Simulation summary

* face-centered cubic Ti: PBEsol unit-cell volume 66.34 Å³, number of atoms in the cell 4
* VSiC2 (space group P3m1): r2SCAN cell volume 130.1 Å³, number of atoms in the cell 12
* MnAu3 (space group I4/mmm, #139): PET-OMat-S (machine-learned potential) unit cell volume 137.5 Å³, number of atoms in the cell 8
* BaCr2O4 (space group Fd-3m, #227): r2SCAN+U unit cell volume (56 atoms) 744.8 Å³, volume per atom 13.30 Å³
* MoNi (space group Pmma): PBEsol unit cell volume (Z = 2) 50.76 Å³, volume per atom 12.69 Å³
* ZrSeTe (space group I212121, #24): HSE06 unit cell volume (Z = 4) 465.4 Å³
* Li4PoTe (space group P4/mmm, #123): PET-MAD-S 1.6 (machine-learned potential) unit cell volume (Z = 1) 144.0 Å³, volume per atom 24.00 Å³
* PtPdNi2Si4 (space group Pm, #6): PBE unit-cell volume (8 atoms) 110.1 Å³
* Tl3Cu2Se3 (space group P4mm): r2SCAN cell volume 196.8 Å³, number of formula units Z 1, volume per atom 24.60 Å³
* NbW3S8 (space group P63/mmc, #194): PBE+D3(BJ) cell volume (24 atoms) 423.1 Å³
* BaMg2 (space group C2/c, #15): PET-MAD-S 1.6 (machine-learned potential) unit-cell volume (12 atoms) 437.2 Å³, volume per atom 36.43 Å³
* Cu4AuZn5 (space group P4/mmm): r2SCAN cell volume 130.8 Å³, number of formula units Z 1